Simulation summary

With r²SCAN, we obtain for Cu<sub>3</sub>Ge (Imm2) a resistivity times mean free path along worst axis of 10.2 ×10⁻¹⁶ Ω m². With r²SCAN, we obtain for Mg2AuIn (P4/mmm) an elastic constant (C11) of 82.8 GPa, an elastic constant (C12) of 53.2 GPa, an elastic constant (C13) of 51.8 GPa, an elastic constant (C33) of 65.7 GPa, an elastic constant (C44) of 23.0 GPa and an elastic constant (C66) of 37.9 GPa. With r²SCAN+U, we obtain for Ca<sub>2</sub>MnTaO<sub>6</sub> (P2<sub>1</sub>/c) an electron density of states mass of 0.72 m_e, an effective density of conduction states at 300 K of 1.5e+19 per cm³, a distance to the next conduction band of its spin of 0.25 eV, a hole mass of 0.95 m_e, a hole density of states mass of 2.8 m_e and an effective density of valence states at 300 K of 1.2e+20 per cm³. Calculations on KSnAs (P63mc) (at 300 K) with r²SCAN+rVV10 yield a frequency below which heat is carried in 100 nm grains (50%) of 51 cm-1 and a frequency below which heat is carried in 100 nm grains (90%) of 104 cm-1.